First-principles data

[PBEsol] L12 Pd₃V (remark: other calculations of this phase find no net moment): net moment = 1.24 μB/formula unit
[r2SCAN+rVV10] Cd₂Ca₄As₂Se₃ (space group P3̄m1, #164): net moment = 0.00 μB/formula unit
[MS-PBEl] HfMoVTe6 (space group P3m1) (remark: another spin order may be lower): net moment = 1.35 μB/formula unit
[r2SCAN] CaBi2SnO8 (space group P-1): net moment = 0.00 μB/formula unit
[r2SCAN+U] NiSnO3 (space group Cmcm): net moment = 0.00 μB/formula unit
[sX-LDA] IrSrBa₂O₆ (space group C2/m, #12) (remark: other calculations of this phase find no net moment): net moment = 3.0 μB/formula unit
[PBEsol] ZnPd₂Mn (space group Fm3̄m, #225) (remark: another spin order may be lower): net moment = 4.29 μB/formula unit
[PBEsol] PdLiH (space group P4/mmm, #123): net moment = 0.00 μB/formula unit
[HSE06+D3] Sb₂SeS₂ (space group Pnma, #62): net moment = 0.00 μB/formula unit
[r2SCAN] Na2MgSn5 (space group I-42d): net moment = 0.00 μB/formula unit
[HSE06] Ca4GdO(BO3)3 (space group Cm) (remark: in its own antiferromagnetic order): net moment = 0.00 μB/formula unit
[r2SCAN+U] Sr2Cu(AsO4)2 (space group C2/m): net moment = 0.00 μB/formula unit
[PBEsol] KRbNaHoF6 (space group P4/nmm) (remark: another spin order may be lower): net moment = 4.0 μB/formula unit
[r2SCAN+U+rVV10] VBaO₃ (space group Pm3̄m, #221): net moment = 1.0 μB/formula unit
[r2SCAN] Sc₉Ge₃N₅ (space group P6̄2m, #189): net moment = 0.00 μB/formula unit
[r2SCAN+rVV10] Ba2CuO2I (space group R-3m): net moment = 0.00 μB/formula unit